Simulation summary

Task: estimate the r2SCAN result for Au1 Pd3 Zn6 (P2_1/m).
Answer: hull distance 27 meV/atom, cohesive energy per atom 2.86 eV atom⁻¹, Fermi-level density of states 0.30 per eV per atom, Sommerfeld constant without mass enhancement 7.1 mJ/(mol K²), density 10.52 g/cm3 and ΔHf (incl. SOC) -0.410 eV atom⁻¹

Task: estimate the r²SCAN+rVV10 result for S1 Sb3 Te2 (P-3m1).
Answer: hull distance 10 meV/atom, cohesive energy per atom 2.90 eV atom⁻¹, Fermi-level density of states 0.003 per eV per atom, Sommerfeld constant without mass enhancement 0.048 mJ/(mol K²), density 5.96 g/cm3 and ΔHf (incl. SOC) -0.143 eV atom⁻¹

Q: What does r2SCAN give for BaNi2Sn2 (P4/nmm)?
A: The hull distance is 86 meV/atom, the cohesive energy per atom is 3.93 eV atom⁻¹, the Fermi-level density of states is 0.67 per eV per atom, the Sommerfeld constant without mass enhancement is 7.95 mJ/(mol K²), the density is 7.37 g/cm3 and the ΔHf (incl. SOC) is -0.361 eV atom⁻¹.

Q: What does r2SCAN give for Cu1 In1 Sc1 (Pmma)?
A: The hull distance is 8 meV/atom, the cohesive energy per atom is 3.86 eV atom⁻¹, the Fermi-level density of states is 0.34 per eV per atom, the Sommerfeld constant without mass enhancement is 2.40 mJ/(mol K²) and the density is 6.66 g/cm3.